Simulation summary

intermetallic Zr5GaSn3 (P6_3/mcm, hexagonal) / r2SCAN / interband ε2 (3 eV): 14 / interband ε2 (5 eV): 11
cobalt vanadium selenide Co2VSe4 (C2/m, monoclinic) / r2SCAN+SOC / orbital moments (spins along b, Co): 0.027 μB / orbital moments (spins along b, V): -0.019 μB
scandium gold selenide ScAuSe2 (R-3m, rhombohedral) / RPA@r2SCAN / formation energy: -0.95 eV per atom
intermetallic AuInSn (Pnma, orthorhombic) / r2SCAN / states at the Fermi level per eV per atom of its element (Au 5d): 0.078 / states at the Fermi level per eV per atom of its element (In 5s): 0.086 / states at the Fermi level per eV per atom of its element (In 5p): 0.26 / states at the Fermi level per eV per atom of its element (Sn 5s): 0.090 / states at the Fermi level per eV per atom of its element (Sn 5p): 0.32
C6H7NO3 (P2_1/m, monoclinic) / r2SCAN+rVV10 / bulk modulus: 16 GPa
intermetallic NbAu2(11-20) surface (P6/mmm, hexagonal), 6.9 Å thick / HSE06 / theoretical band gap: 0.00 eV
BiCoSbO6 (P4_2nm, tetragonal) / r2SCAN+U / magnetic moment: 0.00 μB per atom
monoclinic Rb2MoO4 / r2SCAN / highest polar longitudinal frequency: 907 cm-1
barium iron uranium oxide Ba2FeUO6 (Fm-3m, cubic) / Boltzmann equation in r2SCAN+U / share of the lattice thermal conductivity that is tunnelling between modes at 300 K by the Boltzmann equation in r2SCAN+U: 8.23 % / mean width of the phonons, as a share of their frequency, in r2SCAN+U at 300 K: 2.5 %
barium bismuth oxide Ba2Bi2O5 (Pnma, orthorhombic) / r2SCAN / shear modulus: 22 GPa / Young's modulus: 55 GPa
SrV2O2F8 (C2/m, monoclinic) / r2SCAN+rVV10 shifted to the HSE06 gap / refractive index at 589 nm (nearly perpendicular to the bc plane): 1.60 / refractive index at 589 nm (along b): 1.62 / refractive index at 589 nm (at 3° from c): 1.80
RbK2SbBr8 (P-1, triclinic) / r2SCAN+rVV10 / mean Bader charge (Rb): 0.87 e / mean Bader charge (K): 0.85 e / mean Bader charge (Sb): 1.70 e / mean Bader charge (Br): -0.53 e
amorphous Ge21P9Se70 / r2SCAN+rVV10 (remark: a learned potential made the glass) / density: 3.996 g/cm³ / Young's modulus: 13.761 GPa / mean coordination: 2.507 / mean bond length: 2.357 Å / formation energy: -0.122 eV/atom
β-NaN3 / r2SCAN / distance to the next valence band: 0.00 eV
silver copper tantalum telluride Ag2CuTaTe4 (P-42m, tetragonal), P = 6 GPa / PBEsol / lowest optical phonon at the zone centre (negative if imaginary): 31.76 cm⁻¹
C2H8AgClN2O4 (P2_1/c, monoclinic) / r2SCAN+rVV10 / elastic constant (C46): -0.8 GPa
pabstite (BaSnSi3O9), Si vacancy defect / r2SCAN with HSE06 band edges / unpaired electrons (charge +2): 0.00 / unpaired electrons (charge +1): 1 / unpaired electrons (charge 0): 2 / unpaired electrons (charge -1): 1 / unpaired electrons (charge -2): 0.00 / unpaired electrons (charge -3): 1
rutile SnO2 (P42/mnm), N on O's site next to Zn on Sn's site / PBE0 / transition level above valence band (+3/+2): 2.05 eV / transition level above valence band (+2/0): 2.60 eV / transition level above valence band (0/-2): 2.62 eV
strontium niobium oxide Sr2Nb5O9 (P4/mmm, tetragonal), O vacancy diffusion, path: the easiest / r2SCAN on a learned potential's paths / migration barrier: 0.30 eV
strontium zinc silicide Sr4Zn3Si (Pmm2, orthorhombic) / r2SCAN / resistivity times mean free path along worst axis: 107 ×10⁻¹⁶ Ω m²
LaNiCu2Al4 (R-3m) / r2SCAN / electrons per atom (filled shells, Cu 3d): 9.7 / band centre from the Fermi level (filled shells, Cu 3d): -3.90 eV / electrons per atom (filled shells, Al 3p): 2.4 / band centre from the Fermi level (filled shells, Al 3p): -3.60 eV
lithium magnesium manganese oxide Li2MgMn2O6 (C222_1, orthorhombic) / r2SCAN / density: 3.84 g/cm³ / cohesive energy: 4.86 eV/atom
orthorhombic MgSiN2 (Pna21) / phonons at Γ and the response to a field (r2SCAN+rVV10) / static permittivity, as AMSET was given it: 8.2 / polar phonon's effective energy: 103 meV
potassium rhenium phosphide K6ReP4 (P6_3mc, hexagonal) / r2SCAN+rVV10 / nearest neighbours (Re–P): 2.27 Å / nearest neighbours (K–P): 3.24 Å